Li2AgTlCl6 (space group R3) was studied in DFT-HSE06, where its calculated largest energy gap near the Fermi level equals 2.879 eV and its calculated HOMO-LUMO gap equals 2.582 eV.